Computed values

TiCl2 (R3m, No. 160) by r2SCAN+D3(BJ) => lowest zone-center optical phonon frequency (negative if imaginary) 201.1 1/cm
CuScS2 (P3m1, No. 156), holes by r2SCAN + spin-orbit coupling (remark: The undoped crystal's own electrons and holes change the coefficient by 10 μV/K or more up to 10¹⁸ per cm³ at 900 K, and the second set's often at heavier doping and lower temperature too. Those values hang on the gap, and on giving electrons and holes the same relaxation time. r2SCAN usually makes a gap too narrow. HSE06 gives these bands a gap of 1.89 eV) => thermopower at 900 K for a doping level of 1e+18 cm⁻³ 556 uV/K, thermopower at 900 K for a doping level of 1e+19 cm⁻³ 530 uV/K, thermopower at 900 K for a doping level of 1e+20 cm⁻³ 337 uV/K, thermopower at 900 K for a doping level of 1e+21 cm⁻³ 157 uV/K
Au4BP (P4/mmm) by LDA => volume per atom 16.0 A^3/atom
IOF3 (P2_12_12_1, No. 19), n-type carriers by r2SCAN + spin-orbit coupling => thermopower at 600 K for a doping level of 1e+18 cm⁻³ -571 uV/K, thermopower at 600 K for a doping level of 1e+19 cm⁻³ -374 uV/K, thermopower at 600 K for a doping level of 1e+20 cm⁻³ -188 uV/K
Rh(100) (Fm-3m) on top of HfO2(10-1) (P2_1/c) by r2SCAN+rVV10 with HSE06 band edges (remark: this method failed a lab check: a barrier's change between two metals on one substrate) => Schottky barrier to the conduction band 2.56 eV, Schottky barrier to the valence band 3.10 eV
CaVP2O7 (P2_1/c, No. 14) by r2SCAN+U => electron effective mass m_e* at 9° to [101] 0.48 m₀, effective electron mass in the b direction 0.54 m₀, electron effective mass m_e* at 5° to [10−1] 0.58 m₀
T2-MgAl2C2 (P-3m1), (10-11) surface, ending in Al over C by r2SCAN => tensile surface stress τ averaged over in-plane directions 1.8 N/m
Sr2PdSn6 (P-3m1) by r2SCAN => L* (CIELAB colour) 83, CIE a* -1, b* coordinate in CIELAB colour space -1, C* 2